Simulation summary

cubic CsO4Cl (F-43m, No. 216); PBE; unit cell volume (Z = 4): 528.1 Å³
Ta2WRu (Fm-3m, No. 225); OFR2; volume of the unit cell: 256.8 Å³; number of formula units Z: 4
chalcopyrite MgSiN2; SevenNet-l3i5 (machine-learned potential); unit-cell volume: 172.9 Å³; number of formula units Z: 4
SnGe3 (P6_3mc, No. 186); PBEsol; unit cell volume: 205.2 Å³; number of formula units Z: 2
Ca7Sn2Bi2 (R-3m); r2SCAN; volume of the unit cell (hexagonal axes): 1175 Å³; number of formula units Z: 3; volume per atom: 35.62 Å³
LiCdP (P6_3mc, No. 186); r2SCAN; conventional cell volume (6 atoms): 113.2 Å³
Sc2AuN (Cmcm, No. 63); r2SCAN; unit cell volume (Z = 4): 248.0 Å³
Cs2PuBr4Cl2 (C2/m); r²SCAN+U; volume of the conventional unit cell: 660.1 Å³; number of formula units Z: 2
Zn3PSb (Pmm2, No. 25); MACE-MPA-0 (machine-learned potential); unit cell volume: 109.5 Å³; number of atoms in the cell: 5
LiClF2 (C2, No. 5); r2SCAN; conventional cell volume (Z = 2): 119.1 Å³; volume per atom: 14.89 Å³
TlSbP2S6 (P21); r2SCAN; unit-cell volume (20 atoms): 510.4 Å³
SrPd2AsP (Fmm2, No. 42); PBEsol; volume of the conventional unit cell (Z = 4): 365.5 Å³; volume per atom: 18.28 Å³
AgCuAl4 (P4/mcc, No. 124); HSE06; unit cell volume: 195.0 Å³; number of formula units Z: 2
PtNi3Al4 (Im-3m); PBEsol; unit-cell volume (Z = 2): 199.8 Å³
ordered PbTe0.25Se0.75 (C2/m, No. 12); GFN1-xTB (tight binding); cell volume V (32 atoms): 865.2 Å³
TlMnNbTe3 (P2_1/m, No. 11); r²SCAN+rVV10; cell volume V (12 atoms): 337.0 Å³; volume per atom: 28.08 Å³
InAlPAs (R3m, No. 160); PBEsol+D3(BJ); volume of the unit cell (hexagonal axes): 281.0 Å³; number of formula units Z: 3
Ba3Ga5 (Cmcm); r2SCAN; unit cell volume (32 atoms): 931.5 Å³; volume per atom: 29.11 Å³
1T-PtS2; r²SCAN+D4; unit cell volume: 56.79 Å³; number of atoms in the cell: 3; volume per atom: 18.93 Å³
ScAgAl (P-6m2, No. 187); r2SCAN; unit cell volume: 56.34 Å³; number of atoms in the cell: 3
Mg6Ag2Pd (P-3m1, No. 164); r²SCAN+SOC; unit cell volume (Z = 1): 167.8 Å³; volume per atom: 18.65 Å³
ZrVSi (P4/nmm, No. 129); LDA; volume of the unit cell: 93.35 Å³; number of atoms in the cell: 6; volume per atom: 15.56 Å³
YMgRhPd (F-43m, No. 216); r2SCAN; unit cell volume: 289.8 Å³; number of atoms in the cell: 16
Sb2Au2Sn (P3m1, No. 156); PBEsol; conventional cell volume (Z = 1): 121.3 Å³